Calculated properties

Mg$_4$Sc$_3$Y in P4/mmm
functional: r2SCAN meta-GGA
interband ε2 (0.5 eV): 36
interband ε2 (0.75 eV): 22
interband ε2 (1 eV): 16
interband ε2 (1.25 eV): 19
interband ε2 (1.5 eV): 21
interband ε2 (2 eV): 17

Ga$_4$Cu$_6$Sr in P$\bar{6}$m2
functional: r2SCAN meta-GGA
interband ε2 (3 eV): 9.1
interband ε2 (5 eV): 6.2

Lu5Sn3O in P63/mcm
functional: r2SCAN meta-GGA
interband ε2 (0.5 eV): 39
interband ε2 (0.75 eV): 21
interband ε2 (1 eV): 25
interband ε2 (1.25 eV): 19
interband ε2 (1.5 eV): 16
interband ε2 (2 eV): 16

Pd3Ge4 in R-3m
functional: r2SCAN meta-GGA
interband ε2 (0.5 eV): 51
interband ε2 (0.75 eV): 40
interband ε2 (1 eV): 41
interband ε2 (1.25 eV): 35
interband ε2 (1.5 eV): 22
interband ε2 (2 eV): 17

CrHfSi in P$\bar{6}$2m
functional: r2SCAN meta-GGA
interband ε2 (3 eV): 16
interband ε2 (5 eV): 9.8

In$_5$CoZr in P4/mmm
functional: r2SCAN meta-GGA
interband ε2 (3 eV): 18
interband ε2 (5 eV): 11

Pt$_3$Rh$_7$ in C2/m
functional: r2SCAN meta-GGA
interband ε2 (0.5 eV): 100
interband ε2 (0.75 eV): 68
interband ε2 (1 eV): 56
interband ε2 (1.25 eV): 47
interband ε2 (1.5 eV): 41
interband ε2 (2 eV): 27

Pd3Pt4Sn in Pmma
functional: r2SCAN meta-GGA
interband ε2 (0.5 eV): 109
interband ε2 (0.75 eV): 66
interband ε2 (1 eV): 49
interband ε2 (1.25 eV): 38
interband ε2 (1.5 eV): 29
interband ε2 (2 eV): 19

Zn$_4$NiY$_5$ in P4/mmm
functional: r2SCAN meta-GGA
interband ε2 (3 eV): 12
interband ε2 (5 eV): 5.6

AuRh$_2$La$_2$Si$_3$ in Amm2
functional: r2SCAN meta-GGA
interband ε2 (0.5 eV): 51
interband ε2 (0.75 eV): 24
interband ε2 (1 eV): 21
interband ε2 (1.25 eV): 23
interband ε2 (1.5 eV): 18
interband ε2 (2 eV): 13

YZn3 in Cmcm
functional: r2SCAN meta-GGA
interband ε2 (0.5 eV): 40
interband ε2 (0.75 eV): 43
interband ε2 (1 eV): 40
interband ε2 (1.25 eV): 32
interband ε2 (1.5 eV): 23
interband ε2 (2 eV): 20

CuPtY in Cmcm
functional: r2SCAN meta-GGA
interband ε2 (3 eV): 12
interband ε2 (5 eV): 6.7

PtRhFe$_6$ in P4/mmm
functional: r2SCAN meta-GGA
interband ε2 (3 eV): 16
interband ε2 (5 eV): 6.7

Cu4Zn5Si in C2/m
functional: r2SCAN meta-GGA
interband ε2 (0.5 eV): 96
interband ε2 (0.75 eV): 76
interband ε2 (1 eV): 47
interband ε2 (1.25 eV): 31
interband ε2 (1.5 eV): 24
interband ε2 (2 eV): 18

PtY$_6$Te$_3$S$_2$ in C2/m
functional: r2SCAN+rVV10
interband ε2 (3 eV): 6.0
interband ε2 (5 eV): 9.2

Au$_5$Sr$_3$ in Cmcm
functional: r2SCAN meta-GGA
interband ε2 (3 eV): 7.1
interband ε2 (5 eV): 4.7

Sn$_3$Pt$_{12}$Pd in P4/mmm
functional: r2SCAN meta-GGA
interband ε2 (0.5 eV): 75
interband ε2 (0.75 eV): 43
interband ε2 (1 eV): 40
interband ε2 (1.25 eV): 45
interband ε2 (1.5 eV): 44
interband ε2 (2 eV): 27

Sc$_4$AsSe$_3$ in Cmmm
functional: r2SCAN meta-GGA
interband ε2 (0.5 eV): 48
interband ε2 (0.75 eV): 16
interband ε2 (1 eV): 6.0
interband ε2 (1.25 eV): 3.8
interband ε2 (1.5 eV): 2.8
interband ε2 (2 eV): 2.3

Ba2Pt3 in Cmce
functional: r2SCAN meta-GGA
interband ε2 (3 eV): 12
interband ε2 (5 eV): 6.5

IrMn$_3$Zr$_2$ in R$\bar{3}$m
functional: r2SCAN meta-GGA
interband ε2 (3 eV): 17
interband ε2 (5 eV): 11

Ag$_3$PtLa$_4$ in P4/mmm
functional: r2SCAN meta-GGA
interband ε2 (0.5 eV): 63
interband ε2 (0.75 eV): 29
interband ε2 (1 eV): 18
interband ε2 (1.25 eV): 14
interband ε2 (1.5 eV): 14
interband ε2 (2 eV): 12

BaSc2Pt2 in I4/mmm
functional: r2SCAN meta-GGA
interband ε2 (0.5 eV): 46
interband ε2 (0.75 eV): 36
interband ε2 (1 eV): 24
interband ε2 (1.25 eV): 21
interband ε2 (1.5 eV): 27
interband ε2 (2 eV): 11

Cu$_2$Bi$_2$LaO$_4$Se$_2$ in I4/mmm
functional: r2SCAN+rVV10
interband ε2 (3 eV): 3.0
interband ε2 (5 eV): 6.4

Al$_2$Ni$_3$Ti in P$\bar{3}$m1
functional: r2SCAN meta-GGA
interband ε2 (0.5 eV): 81
interband ε2 (0.75 eV): 39
interband ε2 (1 eV): 30
interband ε2 (1.25 eV): 17
interband ε2 (1.5 eV): 15
interband ε2 (2 eV): 15